Computed values

Formula, Symmetry, Method, Remark, Result
tetragonal ScRhCu2, "P4/mmm, tetragonal", TPSS, doubtful, mean Fermi velocity 4.711 10⁵ m/s
cubic V6IrPd, "Pm-3, cubic", r2SCAN, -, "electrons per atom (filled shells, V 3d) 3.9; band centre from the Fermi level (filled shells, V 3d) -1.88 eV; electrons per atom (filled shells, Ir 5d) 7.8; band centre from the Fermi level (filled shells, Ir 5d) -4.09 eV; electrons per atom (filled shells, Pd 4d) 9.0; band centre from the Fermi level (filled shells, Pd 4d) -4.67 eV"